DFT results

Compound	Symmetry	Functional	Result
cubic NaLiS	F-43m, cubic	PBE+D3(BJ)	unit-cell volume 225.0 Å³; number of formula units Z 4
monoclinic BaSrLaTaO6	Cm, monoclinic	MACE-MPA-0+D3(BJ) (machine-learned potential)	conventional cell volume (Z = 2) 315.6 Å³; volume per atom 15.78 Å³
orthorhombic Pt2Pd2Mg	Immm, orthorhombic	r2SCAN+D3(BJ)	volume of the conventional unit cell (Z = 2) 149.4 Å³
wurtzite InN	P63mc	r2SCAN+rVV10	unit cell volume 61.84 Å³; number of formula units Z 2; volume per atom 15.46 Å³
trigonal In2GaSbAs2	P3m1, trigonal	PBE	volume of the unit cell (6 atoms) 177.6 Å³
monoclinic Sc4SiTe3	P2/c, monoclinic	r2SCAN+rVV10	unit cell volume 386.2 Å³; number of formula units Z 2
tetragonal TiMo7	P4/mmm, tetragonal	r2SCAN+D3(BJ)+SOC	cell volume V 123.1 Å³; number of formula units Z 1
orthorhombic HfTiN	Pmn21, orthorhombic	PBE	unit cell volume (6 atoms) 83.88 Å³